First-principles data

* Mg3S2Se (space group R3m): r2SCAN meta-GGA unit-cell volume (hexagonal axes) 429.3 Å³, number of formula units Z 3, volume per atom 23.85 Å³
* Ta2AuNiCu2In2 (space group P-4m2, no. 115): HSE06 hybrid DFT unit-cell volume 127.6 Å³, number of atoms in the cell 8, volume per atom 15.95 Å³
* La2CuP2O (space group C2/m): DFT (PBEsol) unit-cell volume (Z = 4) 465.7 Å³
* SrCaSc4O8 (space group F-43m, no. 216): r²SCAN+D3(BJ) conventional cell volume 762.4 Å³, number of atoms in the cell 56, volume per atom 13.61 Å³
* SiPCl (space group P-3m1, no. 164): r²SCAN+rVV10 unit cell volume 133.4 Å³, number of formula units Z 2, volume per atom 22.23 Å³
* Cs10Ge4Te3 (space group R3m, no. 160): r²SCAN+rVV10 unit cell volume (hexagonal axes, 51 atoms) 2378 Å³
* WMoS3Te (space group Pm, no. 6): r²SCAN+D3(BJ) cell volume 119.9 Å³, number of formula units Z 1, volume per atom 19.98 Å³
* InGaAl10As12 (space group Amm2, no. 38): GFN1-xTB (tight binding) cell volume 1063 Å³, number of atoms in the cell 48